First-principles data

We ran PBEsol+DMFT on Cr3Si (Fm-3m) and found that its γ is 16.528 mJ/(mol K²).

We ran PBEsol+DMFT on Sn2PdCa (Cmcm, #63) and found that its γ is 2.856 mJ/(mol K²).

We ran PBEsol+DMFT on GaCo2Sc3 (P4/mmm, #123) and found that its γ is 14.580 mJ/(mol K²).

We ran PBEsol+DMFT on MnCo5Sb (P4/mmm) and found that its γ is 42.049 mJ/(mol K²).